Calculated properties

## TiSi5C6 (space group No. 156)
DFT-PBEsol results
cell volume (12 atoms): 129.0 Å³

## TiRuRhIn (space group F-43m)
DFT-PBEsol results
cell volume (Z = 4): 242.0 Å³

## HgZn2In2I6 (space group P-1)
r²SCAN+rVV10 results
cell volume: 404.9 Å³
number of atoms in the cell: 11

## Pb2SiGe2 (space group No. 8)
DFT (r2SCAN) results
cell volume (20 atoms): 574.9 Å³
volume per atom: 28.74 Å³